Simulation summary

formula  space group  system  functional  remark  result
BaAg₂GeTeS₃  P1  -  r2SCAN and r2SCAN+rVV10  -  n for E ∥ (θ = 73° from z, φ = −156° from x) 2.466; n for E ∥ (θ = 70° from z, φ = 107° from x) 2.631; n for E ∥ (θ = 27° from z, φ = −29° from x) 2.725
SmAu2Si2  I4/mmm  -  r²SCAN  -  cell volume per atom 18.7 Å³ per atom
Ca2CrRuO6  P21/c  -  r2SCAN+U and HSE06  -  high-frequency dielectric constant ε_∞ 6.32; lattice contribution to the static dielectric constant 15.5; optical index n 2.51; birefringence Δn 0.033; reflectivity below the band gap 0.186; α_e 16.9 Å³ per formula unit
AlSiCN  P3m1  -  HSE06  -  calculated minimum vertical gap between the valence and conduction bands 5.39 eV
cubic perovskite TlNiF₃  Pm3̄m  -  MS1  -  highest spin magnetic moment among all atomic sites 1.741 Bohr magnetons
Mg₂NbN₃  C2/c  C substituting for N (CN), site 8f at 0.16 0.43 0.07  r2SCAN with HSE06 band edges  further charges may be stable  acceptor ionization energy (0/-) 0.58 eV; trap depth E_c − E_t (0/-) 1.72 eV
antimony trisulfide  C2/m  at 300 K  r2SCAN+rVV10  -  50% thermal conductivity accumulation frequency at 100 nm grain size 44 cm-1; 90% thermal conductivity accumulation frequency at 100 nm grain size 117 cm-1
GaSiTe  R3̄m  -  r2SCAN+rVV10  -  magnetization M 0.00 μB per atom
CuInSn₄  C2/c  -  r²SCAN  -  heat of formation 0.14 eV per atom
PbLu₂Se₄  Pnma  -  r²SCAN  -  magnetization M 0.00 μB per atom
δ-strontium metasilicate  -  Sr interstitial (Srᵢ), in the growth that favours it most  r2SCAN with HSE06 band edges  further charges may be stable  defect formation energy E^f for a mid-gap Fermi level 1.59 eV
C₁₄H₁₉NO₃  P2₁  -  r2SCAN+rVV10 shifted to the HSE06 gap  -  energy at which direct absorption first reaches 1 per micrometre 5.62 eV; calculated excess of the optical onset over the energy gap 0.02 eV; energy at which direct absorption first reaches 10 per micrometre 5.62 eV; direct absorption coefficient at 589 nm 0.00 per μm; ideal solar cell efficiency for a 0.5 μm thick absorber with direct absorption only 0.0 %
Pd₈Pt₂Cu  C2/m  -  r2SCAN + SOC  -  spin magnetisation 0.18 T
CuSiF6·4H2O  P21/c  -  r2SCAN+rVV10  -  bulk modulus B 34 GPa
cadmium tetraphosphide  P2₁/c  P monovacancy (VP), site 4e at 0.4 0.6 0.1, in the growth that favours it most  r2SCAN with HSE06 band edges  further charges may be stable  charge-state +1 formation energy (E_F at the VB maximum) 1.28 eV; charge-state -1 formation energy (E_F at the VB maximum) 1.47 eV
HfNbO₄  I4₁md  -  r2SCAN shifted to the HSE06 gap  -  index of refraction at 589 nm for light polarized perpendicular to the c-axis 2.21; refractive index at 589 nm for light polarized along c 2.43
Mo6GeSi  Pm-3  -  HSE06  -  mean density of states in a window of roughly ±0.2 eV centred on E_F 0.360 states/eV per atom
TiN(001) coating on Ta-terminated Ta₂AlC(0001)  -  -  r2SCAN+rVV10  -  separation work 2.84 J/m^2; adhesion work (no more than twice the surface energy of the metal) 2.84 J/m^2; Young contact angle θ_Y 53.6 °; metal–substrate distance 2.16 angstrom
strontium metatantalate  P4/mmm  at 300 K  r²SCAN  -  κ_L along a in a single 100 nm grain 7.8 W/(m K); lattice thermal conductivity along the b axis within a single 100 nm grain 7.8 W/(m K); intragrain lattice thermal conductivity along c for a grain size of 100 nm 5.1 W/(m K)
HgPdSe₂  C2/m  -  r2SCAN+rVV10  -  formation energy relative to the convex hull 35 meV/atom; cohesive energy per atom 2.96 eV per atom; density 8.32 g/cm^3; heat of formation with spin-orbit effects included -0.312 eV per atom
Cu₇Sn  Fm3̄m  neutral Cu monovacancy (VCu) (next to 10 Cu and 2 Sn), 32-atom cell  r²SCAN  -  average displacement of first-nearest-neighbor atoms away from the defect site -0.011 angstrom; maximum host-atom displacement 0.172 angstrom
PbAl₂Sb₂O₇  R32  -  r²SCAN  -  formation energy relative to the convex hull 48 meV/atom; cohesive energy per atom 5.05 eV per atom; density 5.24 g/cm^3; heat of formation with spin-orbit effects included -2.104 eV per atom
TaIr₅Al₄  P4/mmm  -  r2SCAN+rVV10  -  bulk modulus B 269 GPa
ordered Al₀.₈Ga₀.₂N  Immm  -3.6% biaxial strain in the (001) plane, other dimensions held  PBEsol  -  wavenumber of the lowest-lying optical phonon at the Brillouin zone centre (negative if imaginary) 185.6 cm-1; average ε_∞ 5.372; static refractive index n(0) averaged over directions 2.318